{"compound": "NdCu2GeP", "space_group": "I4mm", "method": "DFT (PBEsol)", "ΔE_f [eV per atom]": -0.66}
{"compound": "WPt6Ga", "space_group": "P4/mmm", "method": "r2SCAN meta-GGA", "ΔE_f [eV per atom]": -0.33}
{"compound": "RuV2O7", "space_group": "Imma", "method": "r2SCAN+rVV10", "ΔE_f [eV per atom]": -1.97}
{"compound": "Ba1.3Ca0.7CuO3", "space_group": "Immm", "system": "random alloy", "method": "r2SCAN meta-GGA", "ΔE_f [eV per atom]": -2.21}
{"compound": "RbTi3Te5", "space_group": "P6/mmm", "method": "r2SCAN+rVV10", "ΔE_f [eV per atom]": -0.92}
{"compound": "IrAl2", "space_group": "Fm-3m", "method": "MACE-MPA-0 (machine-learned potential)", "ΔE_f [eV per atom]": -0.71}
{"compound": "C8H16N2O2S2", "space_group": "P2_1/c", "method": "r2SCAN+rVV10", "ΔE_f [eV per atom]": -0.26}
{"compound": "BaCuAg", "space_group": "P-6m2", "method": "r2SCAN meta-GGA", "ΔE_f [eV per atom]": -0.12}
{"compound": "RhGa2Al6", "space_group": "P-62m", "method": "DFT (PBEsol)", "ΔE_f [eV per atom]": -0.28}
{"compound": "Co3GeSi5", "space_group": "P3m1", "method": "DFT (PBEsol)", "ΔE_f [eV per atom]": -0.50}
{"compound": "Sc3Hf5N8", "space_group": "R-3m", "method": "r2SCAN meta-GGA", "ΔE_f [eV per atom]": -2.06}
{"compound": "RaEuAgS3", "space_group": "C2/m", "method": "r2SCAN+rVV10", "ΔE_f [eV per atom]": -1.67}